| compound | space group | functional | result |
|---|---|---|---|
| La2PSe | Pmmn, no. 59 | r2SCAN+rVV10 | imaginary part of the interband dielectric function at 0.5 eV 23; imaginary part of the interband dielectric function at 0.75 eV 4.0; imaginary part of the interband dielectric function at 1 eV 1.2; imaginary part of the interband dielectric function at 1.25 eV 0.59; imaginary part of the interband dielectric function at 1.5 eV 0.42; imaginary part of the interband dielectric function at 2 eV 0.98 |
| Ca2Pt3Cu | P63/mmc | r2SCAN | imaginary part of the interband dielectric function at 0.5 eV 49; imaginary part of the interband dielectric function at 0.75 eV 36; imaginary part of the interband dielectric function at 1 eV 32; imaginary part of the interband dielectric function at 1.25 eV 24; imaginary part of the interband dielectric function at 1.5 eV 20; imaginary part of the interband dielectric function at 2 eV 18 |
| Y2PdAgGa4 | Amm2, no. 38 | r2SCAN | imaginary part of the interband dielectric function at 0.5 eV 41; imaginary part of the interband dielectric function at 0.75 eV 38; imaginary part of the interband dielectric function at 1 eV 41; imaginary part of the interband dielectric function at 1.25 eV 28; imaginary part of the interband dielectric function at 1.5 eV 27; imaginary part of the interband dielectric function at 2 eV 19 |
| Ca3Au9Sn2 | Immm, no. 71 | r2SCAN | imaginary part of the interband dielectric function at 0.5 eV 96; imaginary part of the interband dielectric function at 0.75 eV 71; imaginary part of the interband dielectric function at 1 eV 47; imaginary part of the interband dielectric function at 1.25 eV 32; imaginary part of the interband dielectric function at 1.5 eV 25; imaginary part of the interband dielectric function at 2 eV 14 |
| Li3Au | Fm-3m | r2SCAN | imaginary part of the interband dielectric function at 0.5 eV 22; imaginary part of the interband dielectric function at 0.75 eV 50; imaginary part of the interband dielectric function at 1 eV 57; imaginary part of the interband dielectric function at 1.25 eV 25; imaginary part of the interband dielectric function at 1.5 eV 13; imaginary part of the interband dielectric function at 2 eV 3.5 |
| La3CoGa10 | Pmmm | r2SCAN | imaginary part of the interband dielectric function at 3 eV 17; imaginary part of the interband dielectric function at 5 eV 9.3 |
| Sc3NbNi8 | R3m | r2SCAN | imaginary part of the interband dielectric function at 0.5 eV 113; imaginary part of the interband dielectric function at 0.75 eV 69; imaginary part of the interband dielectric function at 1 eV 49; imaginary part of the interband dielectric function at 1.25 eV 49; imaginary part of the interband dielectric function at 1.5 eV 52; imaginary part of the interband dielectric function at 2 eV 22 |
| V2CoRh | P4/mmm, no. 123 | r2SCAN | imaginary part of the interband dielectric function at 0.5 eV 54; imaginary part of the interband dielectric function at 0.75 eV 32; imaginary part of the interband dielectric function at 1 eV 33; imaginary part of the interband dielectric function at 1.25 eV 46; imaginary part of the interband dielectric function at 1.5 eV 45; imaginary part of the interband dielectric function at 2 eV 39 |
| Y6Ir5Ag | Immm | r2SCAN | imaginary part of the interband dielectric function at 0.5 eV 112; imaginary part of the interband dielectric function at 0.75 eV 66; imaginary part of the interband dielectric function at 1 eV 41; imaginary part of the interband dielectric function at 1.25 eV 25; imaginary part of the interband dielectric function at 1.5 eV 16; imaginary part of the interband dielectric function at 2 eV 10 |
| Y3Ir2Si2 | Cmcm, no. 63 | r2SCAN | imaginary part of the interband dielectric function at 3 eV 12; imaginary part of the interband dielectric function at 5 eV 8.1 |
| PrAu2In | Fm-3m, no. 225 | r2SCAN | imaginary part of the interband dielectric function at 0.5 eV 64; imaginary part of the interband dielectric function at 0.75 eV 60; imaginary part of the interband dielectric function at 1 eV 47; imaginary part of the interband dielectric function at 1.25 eV 38; imaginary part of the interband dielectric function at 1.5 eV 31; imaginary part of the interband dielectric function at 2 eV 9.3 |
| rhodium metal (Rh) | Cmcm, no. 63 | r2SCAN | imaginary part of the interband dielectric function at 0.5 eV 222; imaginary part of the interband dielectric function at 0.75 eV 129; imaginary part of the interband dielectric function at 1 eV 95; imaginary part of the interband dielectric function at 1.25 eV 76; imaginary part of the interband dielectric function at 1.5 eV 62; imaginary part of the interband dielectric function at 2 eV 37 |
| HfTaC2 | R-3m, no. 166 | r2SCAN | imaginary part of the interband dielectric function at 0.5 eV 47; imaginary part of the interband dielectric function at 0.75 eV 14; imaginary part of the interband dielectric function at 1 eV 8.7; imaginary part of the interband dielectric function at 1.25 eV 6.7; imaginary part of the interband dielectric function at 1.5 eV 5.3; imaginary part of the interband dielectric function at 2 eV 4.5 |
| Mg2PdAu | P4/mmm, no. 123 | r2SCAN | imaginary part of the interband dielectric function at 0.5 eV 86; imaginary part of the interband dielectric function at 0.75 eV 49; imaginary part of the interband dielectric function at 1 eV 24; imaginary part of the interband dielectric function at 1.25 eV 16; imaginary part of the interband dielectric function at 1.5 eV 11; imaginary part of the interband dielectric function at 2 eV 6.9 |
| Co5In | Cmmm, no. 65 | r2SCAN | imaginary part of the interband dielectric function at 0.5 eV 57; imaginary part of the interband dielectric function at 0.75 eV 34; imaginary part of the interband dielectric function at 1 eV 26; imaginary part of the interband dielectric function at 1.25 eV 19; imaginary part of the interband dielectric function at 1.5 eV 20; imaginary part of the interband dielectric function at 2 eV 15 |
| MgNi2RhN | P4/mmm, no. 123 | r2SCAN | imaginary part of the interband dielectric function at 0.5 eV 29; imaginary part of the interband dielectric function at 0.75 eV 40; imaginary part of the interband dielectric function at 1 eV 23; imaginary part of the interband dielectric function at 1.25 eV 20; imaginary part of the interband dielectric function at 1.5 eV 15; imaginary part of the interband dielectric function at 2 eV 12 |
| HfCu4Zn4 | I4/mmm, no. 139 | r2SCAN | imaginary part of the interband dielectric function at 0.5 eV 63; imaginary part of the interband dielectric function at 0.75 eV 40; imaginary part of the interband dielectric function at 1 eV 35; imaginary part of the interband dielectric function at 1.25 eV 39; imaginary part of the interband dielectric function at 1.5 eV 27; imaginary part of the interband dielectric function at 2 eV 23 |
| TiPt7Ge2 | I4/mmm | r2SCAN | imaginary part of the interband dielectric function at 0.5 eV 46; imaginary part of the interband dielectric function at 0.75 eV 27; imaginary part of the interband dielectric function at 1 eV 25; imaginary part of the interband dielectric function at 1.25 eV 32; imaginary part of the interband dielectric function at 1.5 eV 42; imaginary part of the interband dielectric function at 2 eV 30 |
| IrGaAl | Pnma, no. 62 | r2SCAN | imaginary part of the interband dielectric function at 0.5 eV 5.2; imaginary part of the interband dielectric function at 0.75 eV 5.4; imaginary part of the interband dielectric function at 1 eV 7.3; imaginary part of the interband dielectric function at 1.25 eV 7.8; imaginary part of the interband dielectric function at 1.5 eV 8.4; imaginary part of the interband dielectric function at 2 eV 11 |
| IrTe5 | C2/m | r2SCAN+rVV10 | imaginary part of the interband dielectric function at 3 eV 11; imaginary part of the interband dielectric function at 5 eV 5.2 |
| LiCu2Sn | P63/mmc, no. 194 | r2SCAN | imaginary part of the interband dielectric function at 0.5 eV 11; imaginary part of the interband dielectric function at 0.75 eV 13; imaginary part of the interband dielectric function at 1 eV 7.0; imaginary part of the interband dielectric function at 1.25 eV 5.9; imaginary part of the interband dielectric function at 1.5 eV 11; imaginary part of the interband dielectric function at 2 eV 5.1 |
| cubic Laves phase LaRh2 | - | r2SCAN | imaginary part of the interband dielectric function at 3 eV 18; imaginary part of the interband dielectric function at 5 eV 9.8 |
| Mg3PtZn | Pmmn | r2SCAN | imaginary part of the interband dielectric function at 0.5 eV 71; imaginary part of the interband dielectric function at 0.75 eV 35; imaginary part of the interband dielectric function at 1 eV 33; imaginary part of the interband dielectric function at 1.25 eV 26; imaginary part of the interband dielectric function at 1.5 eV 23; imaginary part of the interband dielectric function at 2 eV 13 |
| GdMgPt | P-62m, no. 189 | r2SCAN | imaginary part of the interband dielectric function at 0.5 eV 72; imaginary part of the interband dielectric function at 0.75 eV 51; imaginary part of the interband dielectric function at 1 eV 38; imaginary part of the interband dielectric function at 1.25 eV 24; imaginary part of the interband dielectric function at 1.5 eV 21; imaginary part of the interband dielectric function at 2 eV 20 |